With r2SCAN with HSE06's shift, we obtain for amorphous Sn50Ge30Zn20 oxide (remark: a learned potential made the glass) a RI at 633 nm of 1.992. With r2SCAN with HSE06's shift, we obtain for melt-quenched amorphous (SnO2)0.75(Ga2O3)0.19(ZnO)0.06 (remark: a learned potential made the glass) a RI at 633 nm of 2.038. With r2SCAN with HSE06's shift, we obtain for amorphous Si38C33N29 at 2.188 g/cm³ (remark: a learned potential made the glass; this method failed a lab check: refractive index) a RI at 633 nm of 2.374. With r2SCAN with HSE06's shift, we obtain for melt-quenched amorphous (Al2O3)0.325(ZnO)0.53(SiO2)0.146 (remark: a learned potential made the glass) a RI at 633 nm of 1.729. Calculations on amorphous In84Sn6Ga5Zn5 oxide with r2SCAN with HSE06's shift (remark: a learned potential made the glass) yield a RI at 633 nm of 2.145. Calculations on amorphous B48C18H18Si16 at 1.914 g/cm³ with r2SCAN with HSE06's shift (remark: a learned potential made the glass; this method failed a lab check: refractive index) yield a RI at 633 nm of 2.933. Calculations on melt-quenched amorphous (In2O3)0.667(SnO2)0.333 with r2SCAN with HSE06's shift (remark: a learned potential made the glass) yield a RI at 633 nm of 2.142.